crystal & space group & functional & result \\
\hline
MgHf$_{2}$S$_{4}$ & C2/m & DFT (r2SCAN) & conventional cell volume (Z = 2) 275.7 Å³ \\
Ge3N2O3 & Cmcm & MACE-MPA-0 (machine-learned potential) & conventional cell volume 357.2 Å³; number of atoms in the cell 32 \\
Zn$_{2}$GeTe$_{4}$ & I-4 & DFT (r2SCAN) & conventional cell volume 424.3 Å³; number of atoms in the cell 14; volume per atom 30.30 Å³ \\
cadmium thiogallate (CdGa$_{2}$S$_{4}$) & - & AM05 & conventional cell volume (Z = 2) 317.3 Å³ \\
ScUO$_{4}$ & R-3m & DFT-PBEsol & conventional cell volume (hexagonal axes) 207.2 Å³; number of atoms in the cell 18 \\
MgZn$_{4}$Se$_{2}$Te$_{3}$ & R3m & DFT-PBEsol & conventional cell volume (hexagonal axes) 795.2 Å³; number of formula units Z 3 \\
Al2Mo3O12 & Pbcn & hybrid DFT (HSE06) & conventional cell volume (Z = 4) 1045 Å³ \\
C$_{18}$H$_{12}$MnN$_{2}$O$_{4}$ & P-1 & r2SCAN+rVV10 & conventional cell volume (Z = 2) 785.9 Å³ \\
BaCu$_{2}$B$_{2}$ & I4/mmm & DFT (r2SCAN) & conventional cell volume 162.5 Å³; number of formula units Z 2 \\
BaPbSn$_{2}$O$_{6}$ & Pmm2 & DFT-PBE & conventional cell volume 145.2 Å³; number of formula units Z 1 \\
Ag2HN & R3m & r2SCAN+rVV10 & conventional cell volume (hexagonal axes, 12 atoms) 155.8 Å³ \\
MoVS$_{2}$Se$_{2}$ & P3m1 & PBE+D3(BJ) & conventional cell volume 108.6 Å³; number of atoms in the cell 6 \\
CsAuF$_{3}$ & I4/mmm & r2SCAN+rVV10 & conventional cell volume (Z = 4) 393.2 Å³ \\
double perovskite BYNO & - & SevenNet-0 (machine-learned potential) & conventional cell volume (40 atoms) 628.5 Å³ \\
Ni2GeSe4 & Fd-3m & hybrid DFT (HSE06) & conventional cell volume 1094 Å³; number of formula units Z 8 \\
Zr$_{2}$TiGeO$_{8}$ & Cmmm & r2SCAN+D3(BJ) & conventional cell volume (Z = 2) 270.8 Å³ \\
CaYSi$_{2}$ & Amm2 & DFT (r2SCAN) & conventional cell volume 179.9 Å³; number of atoms in the cell 8; volume per atom 22.49 Å³ \\
Rh$_{2}$SiBi & Pmc2$_{1}$ & DFT (r2SCAN) & conventional cell volume 141.0 Å³; number of atoms in the cell 8 \\
Ba2MgInZn2Ga4 & C222 & DFT (r2SCAN) & conventional cell volume (Z = 2) 474.1 Å³; volume per atom 23.70 Å³ \\
MnZnAl$_{2}$Sb$_{2}$Te$_{2}$ & R3m & r2SCAN+rVV10 & conventional cell volume (hexagonal axes, Z = 3) 704.6 Å³ \\
Ga3O4F & P-3 & r2SCAN+rVV10 & conventional cell volume (Z = 6) 482.4 Å³ \\
BeCdSn2Sb4 & I-42m & hybrid DFT (HSE06) & conventional cell volume 497.4 Å³; number of atoms in the cell 16 \\
CrAg$_{5}$ & Cmmm & DFT-PBEsol & conventional cell volume 197.9 Å³; number of formula units Z 2; volume per atom 16.49 Å³ \\
ordered Cd$_{0.75}$Zn$_{0.25}$Te & I-42m & B3LYP & conventional cell volume 568.0 Å³; number of atoms in the cell 16 \\
lead(II) oxide (PbO) & Fm-3m & DFT (r2SCAN) & conventional cell volume 142.0 Å³; number of atoms in the cell 8 \\
TiSn$_{2}$Se$_{6}$ & R-3 & rev-vdW-DF2 & conventional cell volume (hexagonal axes) 666.8 Å³; number of formula units Z 3 \\
PtPd2NiGe4 & Pm & PET-OMat-S (machine-learned potential) & conventional cell volume (8 atoms) 128.1 Å³ \\
SrNi$_{4}$In$_{2}$ & I4/mcm & DFT (r2SCAN) & conventional cell volume (28 atoms) 486.4 Å³ \\
ScGa$_{3}$O$_{6}$ & Cm & MACE-MPA-0+D3(BJ) (machine-learned potential) & conventional cell volume (Z = 2) 213.1 Å³ \\
BaV$_{2}$PdO$_{8}$ & P-3 & vdW-DF2 & conventional cell volume (Z = 1) 183.9 Å³ \\
Na$_{4}$NiMn$_{3}$S$_{8}$ & R-3m & DFT (r2SCAN) & conventional cell volume (hexagonal axes) 861.1 Å³; number of atoms in the cell 48 \\
CsBaBr3 & I4/mcm & DFT (LDA) & conventional cell volume (20 atoms) 823.4 Å³ \\